DFT results

crednerite CuMnO2, structure from r2SCAN with a Hubbard U correction; G₀W₀@r2SCAN+U; calculated E_gap: 1.45 eV